We ran DFT (r2SCAN) on SrCaRhGa (R3m) and found that its conventional cell volume (hexagonal axes) is 368.9 Å³ and its number of atoms in the cell is 12.
When Mo6AlPt (Pm-3, cubic) is calculated with DFT (LDA), the conventional cell volume is 119.3 Å³ and the number of formula units Z is 1.
We ran PET-MAD-S 1.6 (machine-learned potential) on Li2MgSn (Fm-3m, cubic) and found that its conventional cell volume is 289.9 Å³ and its number of atoms in the cell is 16.
We ran PET-OMAD-S (machine-learned potential) on CaMg2Sb2 (P-3m1, trigonal) and found that its conventional cell volume (Z = 1) is 138.5 Å³.
We ran EAM (force field) on ZrAuCuNi3 (R3m, rhombohedral) and found that its conventional cell volume (hexagonal axes, Z = 3) is 242.1 Å³.
We ran DFT (PBEsol) on Ca3Ga4Si2 (C2/m, monoclinic) and found that its conventional cell volume is 384.2 Å³, its number of formula units Z is 2 and its volume per atom is 21.35 Å³.
When Ga6BAs7 (R3m, rhombohedral) is calculated with DFT (PBEsol), the conventional cell volume (hexagonal axes, Z = 3) is 899.0 Å³.
When LaPaTi2N4 (Pmmn, orthorhombic) is calculated with DFT (r2SCAN), the conventional cell volume (16 atoms) is 211.5 Å³ and the volume per atom is 13.22 Å³.
We ran r²SCANh on ScV2O6 (Cm, monoclinic) and found that its conventional cell volume is 238.7 Å³, its number of formula units Z is 2 and its volume per atom is 13.26 Å³.
When Fe4Pd3Pt2 (Imm2) is calculated with DFT (PBEsol), the conventional cell volume is 242.7 Å³, the number of formula units Z is 2 and the volume per atom is 13.48 Å³.
When Nb2BN (Cmcm, orthorhombic) is calculated with DFT (r2SCAN), the conventional cell volume (Z = 4) is 176.6 Å³.
We ran DFT (PBEsol) on Cu3Au-type Pt3Mg and found that its conventional cell volume is 59.76 Å³ and its number of formula units Z is 1.
We ran DFT (r2SCAN) on ZrSnTe4 (Imma, orthorhombic) and found that its conventional cell volume (Z = 4) is 805.7 Å³.
When potassium osmate (P-62m, hexagonal) is calculated with DFT (r2SCAN), the conventional cell volume (7 atoms) is 111.3 Å³ and the volume per atom is 15.90 Å³.
When CsCdInI4 (P21/m, monoclinic) is calculated with r²SCAN+rVV10, the conventional cell volume (Z = 2) is 606.3 Å³.
When SnCaF4 (P4/mmm, tetragonal) is calculated with SCAN+rVV10, the conventional cell volume is 88.27 Å³, the number of atoms in the cell is 6 and the volume per atom is 14.71 Å³.